Calculations on rosiaite-type lead metaantimonate with HSE06, on the structure from r2SCAN yield a HSE06 electronic dielectric constant of 3.89.